First-principles data

rhombohedral Mg4Ag3Sn (space group R-3m, #166) by r2SCAN => silver 4d density of states at the Fermi energy per eV per silver atom 0.027, tin 5s density of states at the Fermi energy per eV per tin atom 0.064, tin 5p density of states at the Fermi energy per eV per tin atom 0.34
trigonal LiSmCu2P2 (space group P-3m1, #164) by r2SCAN => samarium 5d density of states at the Fermi energy per eV per samarium atom 0.13, copper 3d density of states at the Fermi energy per eV per copper atom 0.031, phosphorus 3p density of states at the Fermi energy per eV per phosphorus atom 0.072
orthorhombic Gd2YMg3AgAu2 (space group Amm2, #38) by r2SCAN => gadolinium 5d density of states at the Fermi energy per eV per gadolinium atom 1.12, gadolinium 4f density of states at the Fermi energy per eV per gadolinium atom 0.059, yttrium 4d density of states at the Fermi energy per eV per yttrium atom 1.20, silver 4d density of states at the Fermi energy per eV per silver atom 0.035, gold 5d density of states at the Fermi energy per eV per gold atom 0.063
ZrPoS (space group P3m1) by r²SCAN+rVV10 => zirconium 4d density of states at the Fermi energy per eV per zirconium atom 0.52, polonium 6p density of states at the Fermi energy per eV per polonium atom 0.085, sulfur 3p density of states at the Fermi energy per eV per sulfur atom 0.12
orthorhombic Ca2Pd5Pt5 (space group Pmmm, #47) by r2SCAN => calcium 3d density of states at the Fermi energy per eV per calcium atom 0.090, palladium 4d density of states at the Fermi energy per eV per palladium atom 0.61, platinum 5d density of states at the Fermi energy per eV per platinum atom 0.72
Ca2NiRh4B4 (space group Fmmm) by r2SCAN => calcium 3d density of states at the Fermi energy per eV per calcium atom 0.047, nickel 3d density of states at the Fermi energy per eV per nickel atom 0.22, rhodium 4d density of states at the Fermi energy per eV per rhodium atom 0.088, boron 2p density of states at the Fermi energy per eV per boron atom 0.084
orthorhombic Y2Cu3Zn (space group Fmmm, #69) by r2SCAN => yttrium 4d density of states at the Fermi energy per eV per yttrium atom 1.08, copper 3d density of states at the Fermi energy per eV per copper atom 0.087, zinc 3d density of states at the Fermi energy per eV per zinc atom 0.011
trigonal VFeAlC (space group P-3m1, #164) by r2SCAN => vanadium 3d density of states at the Fermi energy per eV per vanadium atom 1.11, iron 3d density of states at the Fermi energy per eV per iron atom 0.58, aluminum 3p density of states at the Fermi energy per eV per aluminum atom 0.10, carbon 2p density of states at the Fermi energy per eV per carbon atom 0.14